First-principles data

TiNb2Se (titanium niobium selenide) in No. 129 by r2SCAN meta-GGA -> conventional cell volume 151.0 Å³, number of atoms in the cell 8, volume per atom 18.88 Å³
K2AuI5 (potassium gold iodide) in No. 12 by DFT (PBEsol) -> cell volume V (Z = 2) 655.8 Å³
Au-In compound AuIn2 in No. 123 by SevenNet-l3i5 (machine-learned potential) -> unit-cell volume (Z = 1) 74.68 Å³, volume per atom 24.89 Å³
FrCs3I4 (francium cesium iodide) in No. 65 by PET-MAD-S 1.6 (machine-learned potential) -> volume of the unit cell 968.4 Å³, number of formula units Z 2, volume per atom 60.53 Å³
NaLiTe in P4/nmm by r2SCAN+rVV10 -> cell volume 147.5 Å³, number of formula units Z 2
Mo-Pt-Ag compound Mo6PtAg in No. 200 by HSE06 hybrid DFT -> volume of the unit cell 123.3 Å³, number of atoms in the cell 8
half-Heusler LiCdAs in F-43m by PET-OMAD-S (machine-learned potential) -> volume of the conventional unit cell (12 atoms) 242.3 Å³
CsAlI4 (cesium aluminum iodide) in No. 141 by r2SCAN+rVV10 -> unit cell volume (Z = 4) 1257 Å³
RbKWS4 (rubidium potassium tungsten sulfide) in No. 11 by r2SCAN+rVV10 -> cell volume 401.8 Å³, number of atoms in the cell 14, volume per atom 28.70 Å³
TiNbZrS3Se3 in No. 146 by r2SCAN+D3(BJ) -> volume of the conventional unit cell (hexagonal axes) 582.2 Å³, number of formula units Z 3, volume per atom 21.56 Å³
Y2HfSiO7 in No. 8 by MACE-MPA-0 (machine-learned potential) -> volume of the conventional unit cell 328.1 Å³, number of atoms in the cell 22
HgGeS in No. 59 by r2SCAN meta-GGA (remark: doubtful: it relaxed to a cell whose proportions differ from the given one's by over 8%) -> unit-cell volume (Z = 2) 151.6 Å³, volume per atom 25.27 Å³
Sr3Al2O6 (strontium aluminum oxide) in No. 155 by r2SCAN meta-GGA -> unit cell volume (hexagonal axes, 198 atoms) 3033 Å³, volume per atom 15.32 Å³
B2 MoW by DFT-LDA -> volume of the conventional unit cell 30.42 Å³, number of formula units Z 1
Dy-Mg-Ni compound DyMgNi4 in No. 216 by r2SCAN meta-GGA -> conventional cell volume (Z = 4) 332.2 Å³
CaB2F8 in No. 164 by rev-vdW-DF2 (remark: doubtful) -> unit cell volume (11 atoms) 136.4 Å³
K2PtSb2 (potassium platinum antimonide) in No. 63 by r2SCAN meta-GGA -> unit cell volume 663.2 Å³, number of atoms in the cell 20, volume per atom 33.16 Å³
Cu2InAlS4 in I-42m by DFT-LDA -> cell volume 304.9 Å³, number of formula units Z 2
CsZnI3 (cesium zinc iodide) in No. 36 by r2SCAN meta-GGA -> unit-cell volume (20 atoms) 900.1 Å³, volume per atom 45.00 Å³
SrIrCoB2 (strontium iridium cobalt boride) in No. 119 by HSE12s -> conventional cell volume (Z = 2) 151.6 Å³
B2 NiGa in No. 221 by r2SCAN meta-GGA -> unit-cell volume 23.84 Å³, number of atoms in the cell 2
CaIr2Ga2 in I4/mmm by r2SCAN meta-GGA -> volume of the unit cell 184.3 Å³, number of atoms in the cell 10
ordered ZnSe0.75S0.25 in No. 221 by DFT (PBEsol) -> cell volume (8 atoms) 142.1 Å³
PbNb6O16 (lead niobium oxide) in No. 38 by r2SCAN+rVV10 -> unit cell volume 593.6 Å³, number of formula units Z 2, volume per atom 12.90 Å³